Computed values

r2SCAN+rVV10 predicts that C12H15Cl2O4P [P21] has a DOS effective mass m_d* of the conduction band of 8.4 m_e, a CB effective density of states at 300 K of 6.1e+20 cm⁻³, an energy difference between the first and second conduction bands of 0.00 eV, a hole eff. mass of 16 m_e, a hole density-of-states effective mass of 15 m_e and a hole effective density of states (Nv) at 300 K of 1.5e+21 cm⁻³.

r²SCAN gives Cm₆WO₁₂ [R-3, No. 148] a DOS effective mass m_d* of the conduction band of 13 m_e, a CB effective density of states at 300 K of 1.1e+21 cm⁻³, an energy offset of the next same-spin conduction band of 0.09 eV, a hole eff. mass of 8.8 m_e, a hole density-of-states effective mass of 9.8 m_e and a hole effective density of states (Nv) at 300 K of 7.7e+20 cm⁻³.

r2SCAN+U gives Cr₂GeNiO₆ [R3, No. 146] a DOS effective mass m_d* of the conduction band of 3.6 m_e, a CB effective density of states at 300 K of 1.7e+20 cm⁻³, an energy offset of the next same-spin conduction band of 0.33 eV, a separation between E_c↑ and E_c↓ of 0.78 eV, a hole eff. mass of 5.6 m_e and a hole density-of-states effective mass of 15 m_e.

r2SCAN+rVV10 gives spinel In₂MgSe₄ a DOS effective mass m_d* of the conduction band of 0.80 m_e, a CB effective density of states at 300 K of 1.8e+19 cm⁻³, an energy difference between the first and second conduction bands of 0.00 eV, a hole eff. mass of 1.5 m_e, a hole density-of-states effective mass of 6.7 m_e and a hole effective density of states (Nv) at 300 K of 4.4e+20 cm⁻³.

r2SCAN+U predicts that Am₃Mn₂O₁₄Sb₃ [R-3m, No. 166] has a DOS effective mass m_d* of the conduction band of 5.6 m_e, a CB effective density of states at 300 K of 3.3e+20 cm⁻³, an energy offset of the next same-spin conduction band of 0.00 eV, a separation between E_c↑ and E_c↓ of 0.33 eV, a hole eff. mass of 4.3 m_e and a hole density-of-states effective mass of 5.3 m_e.

r2SCAN+rVV10 predicts that C9H11Cl3N2O5 [P-1] has a DOS effective mass m_d* of the conduction band of 15 m_e, a CB effective density of states at 300 K of 1.4e+21 cm⁻³, an energy difference between the first and second conduction bands of 0.07 eV, a hole eff. mass of 5.2 m_e, a hole density-of-states effective mass of 5.0 m_e and a hole effective density of states (Nv) at 300 K of 2.8e+20 cm⁻³.

r2SCAN+U+rVV10 predicts that Cl₆Sr₂V [P2₁/c, No. 14] has a DOS effective mass m_d* of the conduction band of 8.8 m_e, a CB effective density of states at 300 K of 6.6e+20 cm⁻³, an energy offset of the next same-spin conduction band of 0.00 eV, a separation between E_c↑ and E_c↓ of 0.30 eV, a hole eff. mass of 10 m_e and a hole density-of-states effective mass of 5.2 m_e.

r2SCAN+rVV10 gives C₈H₅ClN₂O [P2₁/c, No. 14] a DOS effective mass m_d* of the conduction band of 3.7 m_e, a CB effective density of states at 300 K of 1.8e+20 cm⁻³, an energy difference between the first and second conduction bands of 0.00 eV, a hole eff. mass of 5.8 m_e, a hole density-of-states effective mass of 8.8 m_e and a hole effective density of states (Nv) at 300 K of 6.5e+20 cm⁻³.